First-principles data

At the DFT-r2SCAN level, V$_2$CAs MAX phase shows a shear modulus of elasticity of 130 GPa, an E of 324 GPa, a Poisson's ratio of 0.25, a density of 6.66 g/cm3, a bulk modulus of 215 GPa and an elastic anisotropy index Aᵁ of 0.32. Experimentally, it has a density of 6.63 g/cm³ (theoretical density from lattice parameters). According to DFT-r2SCAN, Ba2SH2 (space group P-3m1) has a harmonic mean of the directional hole effective masses of 0.721 m_0. According to DFT-r2SCAN, rhombohedral ScAsO$_3$ (space group R3m) (T/K = 300) has a frequency at 50% cumulative lattice thermal conductivity for 100 nm grains of 81 cm⁻¹ and a frequency at 90% cumulative lattice thermal conductivity for 100 nm grains of 144 cm⁻¹. At the DFT-PBEsol level, the (11-20) facet of rhombohedral TbTlSe$_2$ (space group R-3m) (4.1 Å thick film) shows a magnetization M of 1.50 Bohr magnetons per atom. At the DFT-r2SCAN level, MgGa2S4 (space group C2/c) shows a nearest-neighbour Ga–S distance of 2.19 Å and a nearest-neighbour Mg–S distance of 2.52 Å. At the DFT-HSE06 level, the (110) facet of monoclinic potassium hypophosphite (space group C2/c) (outermost layer H, subsurface HPO, from the bulk band edges) shows a surface ionization potential (IP) of 7.11 eV. According to DFT-r2SCAN, the silver–copper anti-site defect pair in hexagonal AgCuGa$_2$O$_4$ (space group P-6m2) (charge: 0) has a site-exchange energy for two neighboring atoms of 0.31 eV. According to r2SCAN+U, monoclinic Li$_3$CoMnO$_5$ (space group C2/m) has a mean Bader charge on lithium atoms of 0.90 e, a mean Bader charge on cobalt atoms of 1.47 e, a mean Bader charge on manganese atoms of 1.98 e and a mean Bader charge on oxygen atoms of -1.23 e.